Calculated properties

crystal, space group, system, functional, lattice thermal conductivity in 100 nm grains [W/(m K)], isochoric heat capacity [MJ/(m³ K)]
AgRu2(P2O7)2, P-1, at 300 K, r2SCAN meta-GGA, 1.9, 2.19